Calculated properties

[r2SCAN+D3] tenorite (CuO) (remark: the highest of several in any direction; with HSE06's ε∞): long-wavelength LO phonon frequency ωLO = 657 cm⁻¹